Computed values

Q: What does HSE06+D3 give for Cu2Se2SnTe2Zn [C2]?
A: The unit cell volume is 396.6 Å³ and the number of formula units Z is 2.

Q: What does DFT (r2SCAN) give for B2DyFe3 [P6/mmm] (remark: doubtful)?
A: The unit cell volume is 68.10 Å³ and the number of formula units Z is 1.

Task: estimate the r²SCAN+rVV10+SOC result for PbS3SeSn2Zn [Cm].
Answer: conventional cell volume 405.8 Å³ and number of atoms in the cell 16

Q: What does DFT (r2SCAN) give for Cd2Hg2SeTe3 [P3m1]?
A: The unit cell volume is 271.3 Å³ and the number of formula units Z is 1.

Task: estimate the SevenNet-l3i5 (machine-learned potential) result for La2LuO4Te2Y [Amm2].
Answer: unit cell volume 415.5 Å³ and number of formula units Z 2

Task: estimate the PET-OMAD-S+D3(BJ) (machine-learned potential) result for BaSrTi2O6 (BST50) [Pmm2].
Answer: unit-cell volume 119.3 Å³ and number of atoms in the cell 10

Q: What does DFT (r2SCAN) give for AlGdPt [Pnma]?
A: The cell volume V (12 atoms) is 239.6 Å³.

Task: estimate the r²SCAN+rVV10 result for InSb2 [P4/mmm].
Answer: cell volume V 86.07 Å³ and number of atoms in the cell 3

Q: What does DFT (r2SCAN) give for Dion–Jacobson rubidium calcium niobate?
A: The cell volume V (Z = 1) is 229.9 Å³.

Task: estimate the HISS result for In3Rh2 [P-3m1].
Answer: conventional cell volume (5 atoms) 94.17 Å³

Task: estimate the DFT (PBEsol) result for In3O6Sc [R-3].
Answer: unit-cell volume (hexagonal axes, 60 atoms) 771.2 Å³

Q: What does DFT (r2SCAN) give for GaInSr2 [P4/mmm]?
A: The unit cell volume is 127.0 Å³ and the number of formula units Z is 1.